At the HSE06 level, tetragonal PaSrLi$_{2}$F$_{8}$ (#82) shows a size of the largest magnetic moment inside any protactinium atomic sphere of 0.82 μB.
According to r2SCAN, Mg2IrPd (P4/mmm) has a C$_{11}$ of 228 GPa, a C$_{12}$ of 62.3 GPa, a C$_{13}$ of 105 GPa, a C$_{33}$ of 185 GPa, a C$_{44}$ of 84.7 GPa and a C$_{66}$ of 51.0 GPa.
At the r²SCAN+rVV10 level, triclinic C$_{24}$H$_{28}$B$_{2}$N$_{4}$Ni (#2) shows an average QTAIM charge of N of -1.31 e, an average QTAIM charge of H of 0.03 e, an average QTAIM charge of Ni of 0.97 e, an average QTAIM charge of B of 1.99 e and an average QTAIM charge of C of -0.02 e.
According to r2SCAN, Mg7S2Se2Te3 (R3m) has an E$_{f}$ of -1.3 eV/atom.
At the r2SCAN level, monoclinic lithium triniobate (LiNb$_{3}$O$_{8}$) (#8) (at 300 K) shows a phonon frequency below which 50% of the heat is carried of 63 1/cm and a phonon frequency below which 90% of the heat is carried of 289 1/cm.
According to r2SCAN, triclinic K$_{2}$CuSe$_{2}$O$_{8}$ (#2) has a site-resolved magnetic moment (Cu) of 0.68 μB.
According to r²SCAN+rVV10, TiNiSn(110) grown on AgInSe$_{2}$(110) has a work of separation per unit area of 2.09 J m-2, a d$_{min}$ (film–substrate) of 2.32 Å and a dipole potential step across the interface of -0.47 eV.
According to HSE06, Hf-for-Ni substitution at the NiSi/Si interface, NiSi(101) ∥ Si(111) (1.95×10¹⁴ per cm²) (remark: another sort of site lies lower; a lone dopant may differ; an idealized interface; the same calculation in r2SCAN failed its lab check) has a Φ$_{Bn}$ of 0.63 eV and a hole barrier height of 0.53 eV.